DFT results

We ran r2SCAN+rVV10 on C8H16Cl2CuHg2N8 (space group No. 2) and found that its 45 component of the elastic stiffness tensor in Voigt notation is 0.8 GPa, its 46 component of the elastic stiffness tensor in Voigt notation is 0.1 GPa and its 56 component of the elastic stiffness tensor in Voigt notation is -0.6 GPa.